Computed values

| crystal | space group | case | theory | remark | result |
|---|---|---|---|---|---|
| Hf6CNO | P312 | - | PET-OMAD-S (machine-learned potential) | - | lowest optical phonon at the zone centre (negative if imaginary) 93.52 cm⁻¹ |
| Ti19O30 | P1 | - | r2SCAN meta-GGA | - | density 4.50 g/cm³; energy above competing phases 14 meV/atom; cohesive energy 6.74 eV/atom; states at Fermi level 0.18 per eV per atom |
| ScOBr | Pmmn | at 600 K | r2SCAN+rVV10 | - | cubic forces at classical thermal displacements percent of harmonic 21; four phonon percent of heat carrying phonons scattering 26; tunnelling percent of conductivity 9 |
| Ba2MnVO6 | Fm-3m | pressurized to 10 GPa | r2SCAN meta-GGA | doubtful | volume 11.4 Å³ per atom |
| Al5As3S3 | Pmm2 | - | r2SCAN meta-GGA | signs depend on the cell's orientation | piezoelectric strain coefficient (d15) -3.1 pC/N; piezoelectric strain coefficient (d24) -7.3 pC/N; piezoelectric strain coefficient (d31) -0.3 pC/N; piezoelectric strain coefficient (d32) -0.4 pC/N; piezoelectric strain coefficient (d33) 0.5 pC/N |
| Rb2PoCl6 | Fm-3m | - | r2SCAN+rVV10 | - | energy above hull 0.0 meV/atom; cohesive energy 2.97 eV/atom; density 3.65 g/cm³; formation energy with spin-orbit coupling -1.577 eV/atom |
| HfGa2 | I41/amd | - | r2SCAN meta-GGA | - | elastic constant (C11) 203 GPa; elastic constant (C12) 81.8 GPa; elastic constant (C13) 67.7 GPa; elastic constant (C33) 192 GPa; elastic constant (C44) 73.0 GPa; elastic constant (C66) 88.8 GPa |
| hafnon (HfSiO4) | - | P–Si complex (P_{Si}–Si_{Hf}) | r2SCAN meta-GGA | - | binding energy (positive if they attract) (P_Si(+1) + Si_Hf(0) → P_Si–Si_Hf(+1)) 0.60 eV; binding energy (positive if they attract) (P_Si(+1) + Si_Hf(-1) → P_Si–Si_Hf(0)) 0.79 eV |
| c-In2O3 | - | Be at the In position | HSE06 hybrid DFT | the host may rearrange around Be_In(+1); shallow levels aren't counted | highest stable charge 1 e |
| La2Pd6BAs | R-3m | - | r2SCAN meta-GGA | - | interband ε2 (0.5 eV) 53; interband ε2 (0.75 eV) 28; interband ε2 (1 eV) 30; interband ε2 (1.25 eV) 25; interband ε2 (1.5 eV) 18; interband ε2 (2 eV) 18 |
| AcCl3 | P63/m | interstitial Cl, in the growth that favours it most | r2SCAN+rVV10 with HSE06 band edges | further charges may be stable | formation energy with Fermi level at valence band top (charge +1) 0.54 eV; formation energy with Fermi level at valence band top (charge 0) 2.42 eV; formation energy with Fermi level at valence band top (charge -1) 5.58 eV |
| LaAu2ZnGa | I-4m2 | - | r2SCAN meta-GGA | - | nearest neighbours (Au–Ga) 2.59 Å; nearest neighbours (Au–Zn) 2.59 Å; nearest neighbours (La–Au) 3.37 Å |
| trigonal Ta2C(0001)/orthorhombic NiSi(001) interface, lattice match 3 | - | - | r2SCAN+rVV10 | - | work of separation 4.41 J/m²; shortest distance across 2.48 Å; contact potential 0.458 eV |
| NaYPd6O8 | Pm-3 | - | r2SCAN meta-GGA | - | colour CIELAB (L*) 64; colour CIELAB (a*) 11; colour CIELAB (b*) 0.00; colour CIELAB (C*) 11 |
| Y3In3Se2S4 | P1 | - | vdW-DF3-opt2 | - | formation energy -1.49 eV per atom |
| triclinic CuV2O6 | - | - | r2SCAN+U+rVV10 | - | magnetic moment 0.00 μB per atom |